Calculated properties

Compound & Space group & Method & Result \\
\hline
GaB$_{2}$NSb$_{2}$ & P3m1, No. 156 & PBEsol+D4+SOC & cell volume 94.32 Å³; number of formula units Z 1 \\
LuPrSe$_{3}$ & Cmcm, No. 63 & revPBE & conventional cell volume (20 atoms) 545.4 Å³ \\
W$_{3}$TaCuO$_{12}$ & P$\bar{1}$, No. 2 & DFT-HSE06 & unit cell volume (34 atoms) 428.7 Å³; volume per atom 12.61 Å³ \\
SnK$_{2}$GeI$_{6}$ & Pm, No. 6 & DFT-PBEsol & unit cell volume 411.5 Å³; number of formula units Z 1 \\